First-principles data

Q: What does r²SCAN give for Ca4O3 [Pmm2] (remark: the magnetic order is undecided)?
A: The magnetic moment per formula unit is 0.33 μB.

Q: What does r²SCAN give for BaTaWO6 [F-43m]?
A: The total magnetic moment is 0.00 μB/formula unit.

Q: What does PBEsol give for Ti4VSn3 [I4/mmm]?
A: The magnetic moment is 0.28 μB per formula unit.

Task: estimate the r²SCANh result for Ag15AuGa8B8O32 [I-4].
Answer: magnetic moment 0.00 μB/formula unit

Q: What does PBE give for TaMoS [P4/nmm]?
A: The M_tot is 0.00 μB per formula unit.

Task: estimate the HSE06 result for CuBe2GaS4 [I-4].
Answer: total magnetic moment per formula unit 0.00 μB

Q: What does PBE give for FePtSb [P-62m] (remark: another spin order may be lower)?
A: The M_tot is 2.65 μB per formula unit.

Task: estimate the vdW-DF-C09 result for Zr4Nb2Fe3Zn3 [C2/m] (remark: another spin order may be lower).
Answer: magnetic moment 2.36 μB/formula unit

Task: estimate the r²SCAN+U result for Cr2(OH)3Cl3 [Cm] (remark: the magnetic order is undecided).
Answer: net magnetic moment 6.00 μB/formula unit

Q: What does r²SCAN give for RuSn2 [I4/mcm]?
A: The magnetic moment is 0.00 μB/formula unit.

Q: What does HSE06 give for Mg4ZnSe5 [P21]?
A: The magnetic moment is 0.00 μB/formula unit.

Task: estimate the HSE06 result for Cu2ZnSnTe3Se [P1].
Answer: total magnetic moment per formula unit 0.00 μB

Task: estimate the r²SCAN result for Hf2Co11 [P-1].
Answer: total magnetic moment 17.76 μB per formula unit

Q: What does r²SCAN give for Ag14Fe2O9 [P-3]?
A: The magnetic moment is 0.00 μB/formula unit.

Q: What does r²SCAN+rVV10 give for Cr2ThO6 [Fddd]?
A: The M_tot is 0.00 μB per formula unit.

Q: What does PBEsol give for Hf2Zr2VMoNi2 [I4mm] (remark: another spin order may be lower)?
A: The net magnetic moment is 0.50 μB per formula unit.

Task: estimate the PBEsol result for ZnGdPtGe2 [I-4m2] (remark: another spin order may be lower).
Answer: net magnetic moment 6.94 μB/formula unit

Q: What does r²SCAN give for CdGa4Sb4S [Cm]?
A: The total spin moment is 0.00 μB/formula unit.

Task: estimate the r²SCAN result for Sr3MgZn3 [Imm2].
Answer: net moment per formula unit 0.00 μB

Q: What does r²SCAN+rVV10 give for CsCl-type osmium monosilicide?
A: The total spin moment per formula unit is 0.00 μB.

Task: estimate the BEEF-vdW result for Ni2Pd8Ga [C2/m] (remark: another spin order may be lower).
Answer: total magnetic moment per formula unit 2.78 μB

Q: What does HISS give for CrTa2CN2 [I4/mmm] (remark: another spin order may be lower)?
A: The total spin moment is 2.78 μB per formula unit.

Task: estimate the r²SCAN+rVV10 result for In4Se3 [R-3m].
Answer: magnetic moment 0.00 μB/formula unit

Q: What does PBE give for ScCo2Sb [Fm-3m]?
A: The magnetic moment is 2.0 μB per formula unit.

Task: estimate the r²SCAN+U result for Na6MnCl8 [Fm-3m].
Answer: total magnetic moment 0.00 μB/formula unit

Task: estimate the r²SCAN result for Ti8N [Fm-3m] (remark: the magnetic order is undecided).
Answer: magnetic moment 0.00 μB/formula unit

Task: estimate the r²SCAN+rVV10 result for SrCd2As2 [P-3m1].
Answer: total magnetic moment per formula unit 0.00 μB

Task: estimate the r²SCAN+rVV10 result for Mg2Os(CN)6 [P-31m].
Answer: magnetic moment per formula unit 0.00 μB

Q: What does r²SCAN+rVV10 give for KNbTe2 [P63/mmc]?
A: The total spin moment per formula unit is 0.00 μB.

Q: What does r²SCAN+rVV10 give for Cs2HgSe2 [Pbam]?
A: The M_tot is 0.00 μB per formula unit.

Task: estimate the TM result for BaIrSiO6 [P312] (remark: another spin order may be lower).
Answer: magnetic moment 2.60 μB per formula unit

Task: estimate the LDA result for MgCoB4 [Cmmm].
Answer: net moment per formula unit 0.00 μB